Computed values

Crystal & Symmetry & Functional & Result \\
\hline
RbBiGeS4 & P21/c & PBE & unit-cell volume (28 atoms) 818.4 Å³; volume per atom 29.23 Å³ \\
Ba2H2Te & I4/mmm & r2SCAN+rVV10 & unit-cell volume 264.5 Å³; number of formula units Z 2 \\